DFT results

compound; symmetry; method; result
Cr3Ta8O24; Pmm2; r2SCAN+U; unit cell volume (Z = 1) 406.0 Å³
SnSi2O6; C222; GGA-PBEsol; "conventional cell volume (Z = 2) 292.7 Å³; volume per atom 16.26 Å³"
NaAg3VTe4; P-43m; SevenNet-l3i5 (machine-learned potential); unit-cell volume (Z = 1) 292.5 Å³
AlCu; R-3m; GGA-PBE; cell volume V (hexagonal axes, 6 atoms) 82.80 Å³